Computed values

compound & symmetry & method & result \\
\hline
Lu6Pb3O2 & I4/mmm & GGA-PBEsol & conventional cell volume (22 atoms) 495.3 Å³; volume per atom 22.51 Å³ \\
Al6PAs5 & P3m1 & GGA-PBEsol & conventional cell volume 270.5 Å³; number of formula units Z 1; volume per atom 22.54 Å³ \\